| crystal | space group | system | method | result |
|---|---|---|---|---|
| WMoN | R3m | at the lattice parameters of TaMoN | DFT-PBEsol | average nearest-neighbor distance ⟨d_NN⟩ 2.170 angstrom; average nearest-neighbor distance at the 3-coordinate W site 2.168 angstrom |
| Tl3TaSe4 | I-43m | at the lattice parameters of Tl3TaS4 | DFT-r2SCAN | average nearest-neighbor distance ⟨d_NN⟩ 2.684 angstrom; d_avg (Se site to first-shell neighbours) 2.395 angstrom |
| orthorhombic CrAs(010) | - | d_slab = 7.2 Å | DFT-PBE | average nearest-neighbor distance ⟨d_NN⟩ 2.465 angstrom; geometric slab thickness excluding atomic radii 5.818 angstrom; shortest interatomic contact 2.428 angstrom |
| ordered Ga0.5Al0.5Sb | P-4m2 | (001) plane strained biaxially by +2.4%, remaining dimensions unchanged | DFT-r2SCAN | average nearest-neighbor distance ⟨d_NN⟩ 2.709 angstrom; shortest bond length from Ga to its first coordination sphere 2.708 angstrom; first-shell Ga bond distance (max.) 2.708 angstrom |